Sc5TiCu4 (P4/mmm) by r²SCAN → states at the Fermi level 0.73 per eV per atom
Fe$_2$Al$_5$ (P6$_3$/mmc, no. 194) by r²SCAN → states at the Fermi level 0.090 per eV per atom
Ba$_2$MgPt$_2$In$_3$ (Cm, no. 8) by r²SCAN → states at the Fermi level 0.43 per eV per atom
Sr$_2$Au$_3$Zn$_2$ (Cmcm, no. 63) by r²SCAN → states at the Fermi level 0.39 per eV per atom
SrAg4In6 (P-6m2) by r²SCAN → states at the Fermi level 0.38 per eV per atom
NbAuZn$_4$ (P6/mmm, no. 191) by r²SCAN → states at the Fermi level 0.35 per eV per atom
Sc$_4$CoAu (C2/c, no. 15) by r²SCAN → states at the Fermi level 0.87 per eV per atom
La$_2$RhZn (P2$_1$/m, no. 11) by r²SCAN → states at the Fermi level 0.70 per eV per atom